Calculated properties

* monoclinic FeAc4OS6 (Cm, monoclinic): DFT-r2SCAN cell volume (48 atoms) 1199 Å³
* monoclinic FePt (iron platinum) (C2/m, monoclinic): MEAM (force field) unit cell volume (8 atoms) 107.5 Å³
* monoclinic Tl2Te3 (dithallium tritelluride) (Cc, monoclinic): rev-vdW-DF2 cell volume V (Z = 4) 700.2 Å³
* monoclinic SbAsAg2Se4 (P2/m, monoclinic): r²SCAN+D3(BJ) cell volume V 177.4 Å³, number of atoms in the cell 8, volume per atom 22.17 Å³
* trigonal Cd2SeTe (P3m1, trigonal): DFT-r2SCAN (remark: doubtful: two programs disagree under PBEsol) unit cell volume (4 atoms) 128.1 Å³, volume per atom 32.03 Å³
* gray arsenic (R-3m, rhombohedral): PET-OMAD-S (machine-learned potential) unit cell volume (hexagonal axes, 6 atoms) 124.3 Å³
* rhombohedral GeSb2SeTe3 (R3m, rhombohedral): rVV10 unit-cell volume (hexagonal axes, Z = 3) 656.8 Å³
* ZrW3Si4 (Cmc21): DFT-r2SCAN unit cell volume (32 atoms) 477.7 Å³, volume per atom 14.93 Å³